Simulation summary

Calculations on Co₂Zr₃Si₇ in Cmmm, orthorhombic with PBE yield a magnetic moment of 0.00 μB per formula unit.

With r2SCAN+U, we obtain for Ti2RuO6 in Pmn21 a magnetic moment of 0.00 μB per formula unit.

Calculations on MgKBr₃ in Pm, monoclinic with r²SCAN yield a total magnetic moment of 0.00 μB per formula unit.

With r2SCAN+rVV10, we obtain for AgCsH₂ in P4/mmm, tetragonal a magnetic moment of 0.00 μB per formula unit.